First-principles data

DFT (r2SCAN) run on Si8BC6N [No. 111] finished: net magnetic moment = 0.00 μB per formula unit
DFT (r2SCAN) run on Ti2Ta2Mo3Si2N10 [No. 160] finished: total magnetic moment = 0.00 μB per formula unit
B3LYP run on β-manganese pyrovanadate finished: magnetic moment = 10.00 μB per formula unit
DFT (r2SCAN) run on B5C6N5 [No. 9] finished: total spin moment per formula unit = 0.00 μB